When electrons in the conduction band of HgAg₂GeTe₃S [Cm] is calculated with r²SCAN with spin–orbit coupling (remark: The undoped crystal's own electrons and holes change the coefficient by 10 μV/K or more up to 10¹⁸ per cm³ at 600 K and up to 10¹⁹ at 900 K, and the second set's often at heavier doping and lower temperature too. Those values hang on the gap, and on giving electrons and holes the same relaxation time. r2SCAN usually makes a gap too narrow. HSE06 gives these bands a gap of 0.62 eV), the maximum power factor per unit relaxation time (PF/τ) for Seebeck magnitudes ≥ 100 μV/K at 300 K is 5.0 ×10¹⁰ W/(m K² s).

When Nd3Cu3Sb4 [I-43d] is calculated with r2SCAN meta-GGA, the shear modulus of elasticity is 52.8 GPa, the E is 129 GPa, the Poisson's ratio is 0.23, the crystal density is 7.96 g/cc, the bulk modulus is 78.6 GPa and the A^U is 0.00.

When BaPt4Au8 [I4/mmm] is calculated with r2SCAN meta-GGA, the ρλ along the worst axis is 15.8 ×10⁻¹⁶ Ω m².

When PtRh₅Mg₂B₂ [P4/mbm] is calculated with r2SCAN meta-GGA, the interband imaginary permittivity ε″ at 3 eV is 12 and the interband imaginary permittivity ε″ at 5 eV is 6.5.

We ran r²SCAN and r²SCAN+rVV10 on GaCd₂CuTe₄ [I-42m] and found that its static εr is 12.1.

When the (10-12) surface of InAlTeO6 [P-31c] is calculated with HSE06, as a correction to r²SCAN+rVV10 (remark: about 1.0 eV less on a face of like energy), the surface ionization potential from the HSE06 hybrid functional is 9.21 eV and the depth of the HSE06 conduction band edge below the vacuum level at the most stable surface is 5.20 eV.

We ran r²SCAN with HSE06 band edges on a hydrogen interstitial defect (Hᵢ) in Ge₇Si₉ [Pm] and found that its E_ZPL (hole capture, initial charge 0) is 0.70 eV, its relaxation energy E_rel (hole capture, initial charge 0) is 0.05 eV, its emission peak energy for radiative hole capture in charge state 0 is 0.66 eV and its emission FWHM at 300 K for hole capture in charge state 0 is 0.12 eV.

We ran HSEsol on CrRbF₆ [R-3] (-3.6% isotropic strain within the (0001) plane) and found that its net magnetization is 0.12 μB/atom.

We ran r²SCAN+U and HSE06 on Fe₂CaSi₄O₁₂ [C2] (remark: signs depend on the cell's orientation) and found that its piezoelectric stress coefficient e14 is 0.39 C/m², its piezoelectric stress coefficient e16 is -0.53 C/m², its piezoelectric stress coefficient e21 is -0.31 C/m², its piezoelectric stress coefficient e22 is -0.22 C/m², its piezoelectric stress coefficient e23 is -0.06 C/m² and its piezoelectric stress coefficient e25 is 0.23 C/m².

When Cu₂Rh₅Mn [I4/mmm] is calculated with PBEsol+DMFT, the largest paramagnetic-state d-shell local moment at long times is 2.814 Bohr magnetons and the max. d-shell μ_inst is 3.232 Bohr magnetons.

When Mg3Ga5 [Cmcm] is calculated with r2SCAN meta-GGA, the absorption cross section per unit volume of a small sphere in water from 400 to 700 nm is 6.5 μm²/μm³ and the absorption cross section per unit volume of a small sphere in water from 700 to 1350 nm is 3.0 μm²/μm³.

We ran r²SCAN+U on CoMgF₆ [R-3] and found that its averaged Mg self-IFC is 159 N/m, its averaged Co self-IFC is 724 N/m and its averaged F self-IFC is 162 N/m.

When a neutral vacancy on the silicon sublattice (VSi) in Ta₆Ba₃Si₄O₂₆ [P-62m] (Si-rich chemical potentials) is calculated with r2SCAN meta-GGA, the E_form is 13.10 eV.

We ran r2SCAN meta-GGA on TaV2Al4 [I4/mmm] and found that its elastic constant C11 is 267 GPa, its elastic constant C12 is 110 GPa, its elastic constant C13 is 57.8 GPa, its elastic constant C33 is 263 GPa, its elastic constant C44 is 94.1 GPa and its elastic constant C66 is 140 GPa.

We ran r²SCAN+rVV10 on KHBr3 [P21/c] and found that its convex hull distance ΔE_hull is 64 meV per atom, its E_coh per atom is 2.40 eV/atom and its crystal density is 3.19 g/cc.

When Au₂BaS₂ [I4₁/amd] is calculated with r²SCAN+rVV10, the pressure derivative of the highest mode frequency is 6.2 cm-1/GPa, the Gruneisen parameter of the highest phonon mode is 0.71, the smallest Gruneisen parameter of phonon modes at 50 cm-1 and above is -0.8 and the bulk modulus (K) is 40 GPa.

When In₂Pt₄Pd₂B [I4/mmm] is calculated with r2SCAN meta-GGA, the electric field gradient (EFG) Vzz at palladium nuclei is -4.03 ×10²¹ V/m², the η of the EFG at Pd is 0.00, the magnitude of CQ(Pd) is 64.3 MHz, the highest-frequency Pd NQR line is 19.3 MHz, the electric field gradient (EFG) Vzz at indium nuclei is -1.87 ×10²¹ V/m² and the η of the EFG at In is 0.00.

When RuBa₂O₃N [Immm] is calculated with r2SCAN meta-GGA, the net magnetization is 0.00 μB/atom.

When Ca3Cr2O7 [I4/mmm] is calculated with r²SCAN+U, the elastic constant C11 is 258 GPa, the elastic constant C12 is 120 GPa, the elastic constant C13 is 110 GPa, the elastic constant C33 is 312 GPa, the elastic constant C44 is 88.7 GPa and the elastic constant C66 is 93.8 GPa.

We ran r2SCAN meta-GGA on a random alloy of Cu1.5Ag1.5AsS4 [Pmn21] and found that its ΔH_mix is 18.5 meV per atom, its ΔH_mix/[x(1 − x)] is 0.197 eV per shared site, its crystal density is 4.73 g/cc and its excess volume relative to Vegard's law is -0.3 %.

When Al₃Cr₈B [P422] is calculated with DFT-LDA, the average volume per atom is 11.5 A^3/atom.

When MgHgSe2 [Cm] is calculated with r²SCAN+rVV10, the elastic constant C44 is 19.5 GPa, the elastic constant C55 is 15.5 GPa, the elastic constant C66 is 10.9 GPa, the elastic constant C15 is 2.4 GPa, the elastic constant C25 is 5.4 GPa and the elastic constant C35 is -7.9 GPa.

When SnZrYC [P-3m1] is calculated with PET-OMat-S (machine-learned potential), the lowest optical phonon frequency at Γ (imaginary shown as negative) is 53.22 1/cm.

We ran r²SCAN+rVV10 with HSE06 band edges on a hydrogen interstitial defect (Hᵢ) in MoTe₂ [P-6m2] and found that its N_unpaired (q = +1) is 0.00, its N_unpaired (q = 0) is 1 and its N_unpaired (q = -1) is 0.00.